DFT results

We ran r2SCAN on AlCaBa2Ge2 (Ibam, orthorhombic) and found that its V_zz at the Ba nucleus is -8.42 ×10²¹ V/m², its electric field gradient asymmetry η at the barium nucleus is 0.76, its magnitude of C_Q(Ba) is 48.1 MHz, its max. NQR freq. (Ba) is 26.3 MHz, its V_zz at the Ca nucleus is 3.07 ×10²¹ V/m² and its electric field gradient asymmetry η at the calcium nucleus is 0.01.
When TaNbGe (Fmmm) is calculated with r2SCAN, the V_zz at the Ta nucleus is -9.90 ×10²¹ V/m², the electric field gradient asymmetry η at the tantalum nucleus is 0.98, the magnitude of C_Q(Ta) is 759 MHz, the max. NQR freq. (Ta) is 146 MHz, the V_zz at the Nb nucleus is 4.15 ×10²¹ V/m² and the electric field gradient asymmetry η at the niobium nucleus is 0.87.